* ZrPtGa (P$\bar{6}$2m): DFT-r2SCAN conventional cell volume (9 atoms) 158.3 Å³
* ScHf$_2$C$_3$ (P$\bar{3}$m1): SevenNet-0 (machine-learned potential) unit cell volume 76.52 Å³, number of formula units Z 1, volume per atom 12.75 Å³
* chalcopyrite NaPN2 (I-42d): r²SCAN+rVV10 cell volume V 170.4 Å³, number of formula units Z 4
* Ba$_3$OsSb$_2$O$_6$ (P$\bar{3}$m1): DFT-r2SCAN volume of the conventional unit cell (12 atoms) 204.2 Å³
* MnS (Pm-3m): DFT-r2SCAN volume of the unit cell (2 atoms) 32.10 Å³, volume per atom 16.05 Å³
* Mn$_{11}$SiO$_{24}$ (P2): r²SCAN+U cell volume V 324.0 Å³, number of formula units Z 1
* In$_3$GaAl$_6$As$_6$Sb$_4$ (C2): DFT-PBEsol cell volume V 1073 Å³, number of formula units Z 2, volume per atom 26.84 Å³
* CaZn2P2 (P-3m1): DFT-r2SCAN volume of the unit cell 95.00 Å³, number of atoms in the cell 5, volume per atom 19.00 Å³
* Ag8SiS6 (Pna21): optB88-vdW (remark: it relaxed far from the starting structure) cell volume V 1206 Å³, number of atoms in the cell 60
* MnP-type PdSi (Pnma): MACE-MPA-0 (machine-learned potential) unit-cell volume 117.7 Å³, number of atoms in the cell 8
* ScTiO$_2$(BO$_3$) (Cc): DFT-HSE06 unit cell volume 323.8 Å³, number of formula units Z 4
* Pb$_3$O$_4$ (P4$_2$/mbc): DFT-r2SCAN unit cell volume (28 atoms) 528.1 Å³
* KGaTe2 (I-42d): DFT-r2SCAN conventional cell volume (Z = 4) 582.7 Å³
* Sr$_2$AlGaSn$_2$H$_2$ (P3m1): MACE-MPA-0 (machine-learned potential) cell volume 352.5 Å³, number of atoms in the cell 16, volume per atom 22.03 Å³
* BaZnPH (P3m1): AM05 unit cell volume (4 atoms) 76.19 Å³
* GdYGe$_2$ (Amm2): DFT-PBEsol conventional cell volume 178.6 Å³, number of formula units Z 2, volume per atom 22.33 Å³
* Ru4PdGa5 (P4/mmm): DFT-HSE06 unit cell volume 136.2 Å³, number of atoms in the cell 10
* Sn2Zr2CGe3 (R3m): DFT-PBEsol conventional cell volume (hexagonal axes, Z = 3) 579.7 Å³
* PtIrO$_4$ (Cmmm): DFT-r2SCAN volume of the conventional unit cell 129.6 Å³, number of atoms in the cell 12
* CuAgGe$_4$P$_6$ (Cm): vdW-DF2 unit cell volume 544.4 Å³, number of atoms in the cell 24
* CaLaAgS$_2$Se (Cmcm): DFT-r2SCAN unit cell volume (Z = 4) 605.7 Å³
* OI$_2$ (I4$_1$/amd): r²SCAN+D3(BJ) unit cell volume 672.5 Å³, number of formula units Z 8
* Co1 Li5 O2 Se1 (P4/mmm, no. 123): DFT-PBEsol conventional cell volume 116.9 Å³, number of atoms in the cell 9
* B2 TiCo (Pm$\bar{3}$m): EAM (force field) unit-cell volume 28.36 Å³, number of atoms in the cell 2